First-principles data

formula; space group; system; method; average volume per atom [Å3/atom]
PdCo3SiGe3; Cm; -1.6% biaxial strain parallel to (100); HSE06; 13
Rb2MgCaF6; Fm-3m; -; TPSSh; 16
Ba3Ca4; I4/mmm; -; r2SCAN; 53
BiN2F5; Immm; -1.5% biaxial strain parallel to (100); HSE06+D3; 18
WRu2Ni; I4/mmm; -; r2SCAN; 13
In5AlAs2Sb4; P3m1; -2% biaxial strain in the (0001) plane; r2SCAN; 31
germanium diphosphide; Pa-3; -; PBEsol; 17
Ta3MoN4; P-6m2; -; PBEsol; 10